Cs$_{16}$Hg$_7$SnI$_8$Br$_{24}$ (space group Cm), (100) facet / r2SCAN meta-GGA / E$_{surf}$: 0.09 J m⁻²
LaPt$_2$Si$_2$ (space group P4/nmm), (101) facet / r2SCAN meta-GGA / E$_{surf}$: 1.40 J m⁻²
Ca$_2$C$_3$ (space group C2/m), (010) facet / r²SCAN+rVV10 / E$_{surf}$: 0.85 J m⁻²
tricalcium tungstate (space group P2$_1$/c), (11$\bar{3}$) facet / r2SCAN meta-GGA / E$_{surf}$: 1.18 J m⁻²
SrPdMnGe$_2$ (space group I$\bar{4}$m2), (100) facet, 4.3 Å film / r2SCAN meta-GGA (remark: doubtful: it includes the strain energy of another functional's geometry) / E$_{surf}$: 1.09 J m⁻²
Cd$_2$Ge$_2$As$_3$P (space group C2), (100) facet, half a layer of As termination above CdGe / r²SCAN+rVV10 / E$_{surf}$: 0.83 J m⁻²
KAuTe (space group P6$_3$/mmc), (11$\bar{2}$0) facet / r2SCAN meta-GGA / E$_{surf}$: 0.27 J m⁻²
Ba6La2Ga4O15 (space group Cc), (010) surface / r2SCAN meta-GGA / E$_{surf}$: 1.02 J m⁻²
Co8Ga (space group I4/mmm), (001) surface, 7.0 Å film / DFT (PBEsol) / E$_{surf}$: 2.77 J m⁻²
SiC$_2$H$_4$F$_4$ (space group P$\bar{1}$), (1$\bar{2}$0) facet / r²SCAN+rVV10 / E$_{surf}$: 0.07 J m⁻²
TiAg$_3$ (space group Pmmn), (100) facet / r2SCAN meta-GGA / E$_{surf}$: 1.26 J m⁻²
Sr$_2$IrTaO$_6$ (space group P2$_1$/c), (10$\bar{1}$) facet / r2SCAN meta-GGA / E$_{surf}$: 1.63 J m⁻²
In$_2$SnTe (space group I$\bar{4}$2d), (102) facet / r2SCAN meta-GGA / E$_{surf}$: 0.42 J m⁻²
Sc$_3$GeSe$_2$ (space group Immm), (103) facet / r2SCAN meta-GGA / E$_{surf}$: 0.68 J m⁻²
Ti$_5$Al$_2$C$_3$ MAX phase, (0001) facet / r2SCAN meta-GGA / E$_{surf}$: 2.10 J m⁻²
Hf$_3$Zr$_2$CN$_4$ (space group I4/mmm), (110) facet, 4.5 Å film / PET-OMAD-S (machine-learned potential) / E$_{surf}$: 1.55 J m⁻²
CaMgZr$_2$N$_4$ (space group R$\bar{3}$m), (01$\bar{1}$8) facet / r2SCAN meta-GGA / E$_{surf}$: 1.14 J m⁻²
Nb$_3$W$_2$Mo$_4$ (space group P$\bar{3}$m1), (01$\bar{1}$2) facet / r2SCAN meta-GGA / E$_{surf}$: 3.12 J m⁻²
TiTaMoAl (space group P4mm), (110) facet, 9.2 Å film / DFT (PBEsol) / E$_{surf}$: 2.38 J m⁻²
Ba$_2$Zn (space group I4/mmm), (101) facet, half a layer of Zn termination above Ba / r²SCAN+rVV10 / E$_{surf}$: 0.62 J m⁻²
CoPd$_2$Pt$_2$ (space group P2/m), (201) facet / r2SCAN meta-GGA / E$_{surf}$: 1.62 J m⁻²
MgZnSe$_2$ (space group I$\bar{4}$2d), (110) facet / r2SCAN meta-GGA / E$_{surf}$: 0.48 J m⁻²
TlIr$_2$O$_4$ (space group Pmmn), (010) facet / r2SCAN meta-GGA / E$_{surf}$: 0.18 J m⁻²
Ta7O13N3 (space group R3m), (10-11) surface / r2SCAN meta-GGA (remark: perhaps lowered by a distortion) / E$_{surf}$: 0.57 J m⁻²
Cd$_4$S$_3$Te (space group R3m), (11$\bar{2}$0) facet, 8.5 Å film / DFT (PBEsol) / E$_{surf}$: 0.31 J m⁻²
SrPd$_4$As$_2$ (space group Cmmm), (041) facet / r2SCAN meta-GGA (remark: perhaps lowered by a distortion) / E$_{surf}$: 0.88 J m⁻²
CaZnGe (space group P-62m), (10-10) surface, 11.9 Å film / BEEF-vdW (remark: doubtful: it includes the strain energy of another functional's geometry) / E$_{surf}$: 0.96 J m⁻²
MgAg$_3$Ga$_3$ (space group R$\bar{3}$m), (10$\bar{1}$1) facet, 12.6 Å film / HSEsol (remark: doubtful: it includes the strain energy of another functional's geometry) / E$_{surf}$: 0.62 J m⁻²
Fe$_6$Al$_2$C (space group Fm$\bar{3}$m), (110) facet / r2SCAN meta-GGA / E$_{surf}$: 2.23 J m⁻²
breathing pyrochlore CuInCr$_4$S$_8$, (110) facet, S termination above CrS and CuInCr$_2$S$_4$ / r2SCAN meta-GGA / E$_{surf}$: 0.85 J m⁻²
PdSi$_2$ (space group Cmce), (110) facet, Si termination above Pd / r2SCAN meta-GGA / E$_{surf}$: 0.73 J m⁻²
Mo$_3$CrC$_4$ (space group Imm2), (100) facet, 4.3 Å film / DFT (PBEsol) / E$_{surf}$: 3.69 J m⁻²